According to r2SCAN, U3TiGe5 (space group P63/mcm) has a magnetization M of 0.24 μB/atom. At the r2SCAN level, Ti5Fe4Al (space group #123) shows a magnetization M of 0.18 μB/atom. At the r2SCAN level, Ce2Co15Al2 (space group #166) shows a magnetization M of 1.14 μB/atom. According to r2SCAN, Ca3Al2O6 (space group I4/mmm) has a magnetization M of 0.00 μB/atom.